DFT results

tetragonal IrRuCaSi2 (I-4m2), (100) slab, 4.1 Å film | PBEsol+DMFT | electronic heat capacity coefficient γ: 10.020 mJ/(mol K²)